Computed values

formula; symmetry; method; atomic volume [Å3/atom]
Sc2Cu3Ga; R-3m; r²SCAN; 15
ZnAlNO; Pca21; MACE-MPA-0 (machine-learned potential); 11